[PET-MAD-S 1.6+D3(BJ) (machine-learned potential)] monoclinic BiAs3SeTe5 (space group Cm): cell volume V = 589.5 Å³, number of atoms in the cell = 20
[GGA-PBE] orthorhombic W2CoPtP2 (space group Pmn21): cell volume V (12 atoms) = 162.6 Å³, volume per atom = 13.55 Å³
[r²SCAN] orthorhombic Cu2O3 (space group Cmmm): cell volume V = 197.6 Å³, number of atoms in the cell = 20, volume per atom = 9.880 Å³
[GGA-PBEsol] cubic NaTlGeF6 (space group F-43m): cell volume V (36 atoms) = 569.5 Å³
[HSE] Hf2TaW6 (space group C2/m): cell volume V (Z = 2) = 306.4 Å³
[r2SCAN-L] CaCdZn2Te4 (space group R3m): cell volume V (hexagonal axes) = 807.1 Å³, number of formula units Z = 3
[r2SCAN+D3(BJ)] rhombohedral Sc2In2AlN5 (space group R3m): cell volume V (hexagonal axes) = 334.3 Å³, number of atoms in the cell = 30
[r2SCAN+rVV10] orthorhombic YGeSi (space group Cmcm): cell volume V (Z = 4) = 247.7 Å³
[GGA-PBEsol] monoclinic In4AlAs4Sb (space group Cm): cell volume V (20 atoms) = 569.9 Å³, volume per atom = 28.49 Å³
[SevenNet-l3i5 (machine-learned potential)] cubic NaO3I (space group P213): cell volume V (Z = 4) = 328.4 Å³, volume per atom = 16.42 Å³
[GGA-PBEsol] cubic MgZnAl4Se8 (space group F-43m): cell volume V = 1206 Å³, number of atoms in the cell = 56
[GGA-PBEsol] Au3AgZn4 (space group R-3m): cell volume V (hexagonal axes, 24 atoms) = 366.4 Å³, volume per atom = 15.27 Å³
[PET-OMAD-S (machine-learned potential)] tetragonal Pt5HgP (space group P4/mmm): cell volume V = 109.2 Å³, number of formula units Z = 1
[BEEF-vdW] orthorhombic CaPbHf2O6 (space group Imm2): cell volume V = 274.5 Å³, number of atoms in the cell = 20
[GGA-PBEsol] beta-Li3Sb: cell volume V (16 atoms) = 273.6 Å³
[MACE-MPA-0 (machine-learned potential)] monoclinic Fe3Pt4Ni2 (space group C2/m): cell volume V = 244.7 Å³, number of atoms in the cell = 18
[PET-MAD-S 1.6 (machine-learned potential)] SrCuZn2Sn (space group Imm2): cell volume V = 210.1 Å³, number of atoms in the cell = 10, volume per atom = 21.01 Å³
[r2SCAN+rVV10] monoclinic Cu2SnPS4F (space group P21): cell volume V (Z = 4) = 675.4 Å³
[GGA-PBE] rhombohedral CoSnF6 (space group R-3): cell volume V (hexagonal axes) = 351.4 Å³, number of formula units Z = 3
[GGA-PBE] cubic Pb2AsTaO6 (space group Fm-3m): cell volume V = 563.3 Å³, number of formula units Z = 4, volume per atom = 14.08 Å³
[BLYP] orthorhombic TbMnO3 (space group Pnma): cell volume V = 241.2 Å³, number of formula units Z = 4
[GGA-PBEsol] orthorhombic CdZnSnO4 (space group Imma): cell volume V = 353.5 Å³, number of atoms in the cell = 28
[r2SCAN+U] orthorhombic Ra2U2O7 (space group Cmcm): cell volume V = 812.2 Å³, number of formula units Z = 4
[OFR2] tetragonal Sc2HfInC (space group P4/mmm): cell volume V (Z = 1) = 90.88 Å³, volume per atom = 18.18 Å³